First-principles data

formula & symmetry & method & result \\
\hline
tetragonal Cs2TcBr4I2 & I4/mmm & PET-OMat-S (machine-learned potential) & unit cell volume 735.4 Å³; number of atoms in the cell 18 \\
NaO & P-62m & MACE-MPA-0 (machine-learned potential) & volume of the conventional unit cell 159.6 Å³; number of atoms in the cell 12 \\